DFT results

Formula  Space group  Theory  Sommerfeld coefficient [mJ/(mol K²)]
ZrRuCoGe  No. 131  PBEsol+DMFT  19.276